Simulation summary

| Compound | Space group | System | Functional | Remark | Result |
|---|---|---|---|---|---|
| SrZn2O3 | Immm | - | full matrix elements in PBEsol, on HSE06's bands | - | electron mobility μ_e (full matrix elements) 130 cm²/(V s); full-matrix-element hole mobility 14 cm²/(V s) |
| AsPO5 | P212121 | electrons | r²SCAN + spin-orbit coupling | - | maximum S²σ/τ at 300 K 3.0 ×10¹⁰ W/(m K² s); maximum S²σ/τ at 600 K 8.1 ×10¹⁰ W/(m K² s); maximum S²σ/τ at 900 K 14 ×10¹⁰ W/(m K² s) |
| WTi2S6 | No. 162 | - | HSE | - | computed E_gap 0.00 eV |
| Re(0001) on La2SiO5(100) (X1 oxyorthosilicate structure) | - | - | r²SCAN+rVV10 | - | interface distance d_int 2.24 Å |
| Rh5Pt2 | No. 139 | - | r²SCAN | - | E_form -0.01 eV per atom |
| Li4Ba3As4 | No. 71 | - | r²SCAN | - | ε_∞ 8.62; lattice contribution to the static dielectric constant 10.7; refractive index 2.94; n_max − n_min 0.077; reflectivity below the band gap 0.242; electronic polarizability volume 45.9 Å³ per formula unit |
| PdNi3 | No. 12 | no spin | PBEsol+SOC | - | total energy minus that of the run with ferromagnetic starting moments 60.29 meV per Ni atom |
| Y4CoAu | No. 2 | - | r²SCAN | - | D(E_F) 0.72 per eV per atom |
| FrKMnBr4 | No. 11 | - | r²SCAN+U+rVV10 shifted to the HSE06 gap | - | direct absorption edge (α = 1 μm⁻¹) 4.84 eV; computed E_onset − E_g 0.25 eV; direct absorption edge (α = 10 μm⁻¹) 5.56 eV; direct absorption coefficient at 589 nm 0.00 per μm; η_max of an ideal 0.5 μm thick solar cell (direct transitions only) 0.0 % |
| SrZrN2 | No. 166 | - | r²SCAN | - | magnetic moment per atom 0.00 μ_B/atom |
| KNa3Au2Bi2 | No. 6 | - | r²SCAN shifted to the HSE06 gap + spin-orbit coupling | - | computed E_onset − E_g 0.25 eV; direct absorption edge (α = 10 μm⁻¹) 0.97 eV; direct absorption coefficient at 589 nm 45 per μm; η_max of an ideal 0.5 μm thick solar cell (direct transitions only) 11.7 % |
| Au4SnBi2Sb | I4/mmm | - | r²SCAN+rVV10 | metallic, and in good metals electrons carry most of the heat | K/G 4.67; longitudinal acoustic velocity 3.02 km/s; sound velocity v_T (shear mode) 1.23 km/s; Debye sound velocity v_D 1.39 km/s; characteristic Debye temperature Θ 144 K; κ_ph,min 0.37 W/m·K |
| B4 zinc monoxide | - | - | time-dependent r²SCAN | - | main peak position of the TDDFT energy-loss function 19.5 eV |
| Sr2Pt4InGa3 | No. 115 | - | r²SCAN | - | plasma frequency ω_p 4.71 eV; RMS Fermi velocity 6.33 ×10⁵ m/s; figure of merit ρ_0λ 14.6 ×10⁻¹⁶ Ω m²; min. plasma freq. 3.41 eV; maximum plasma frequency 5.24 eV; ρλ along the most favorable axis 11.5 ×10⁻¹⁶ Ω m² |
| Cs2CaCl4 | No. 139 | - | r²SCAN+rVV10 | - | CBM effective mass 0.45 m_e |
| ThSn2F8 | No. 12 | - | r²SCAN + spin-orbit coupling | - | spin splitting of the valence band 0.00 meV; valence-band spin-splitting constant 0.00 eV Å; SOC-induced conduction-band spin splitting 0.00 meV; spin-splitting parameter α of the conduction band 0.00 eV Å |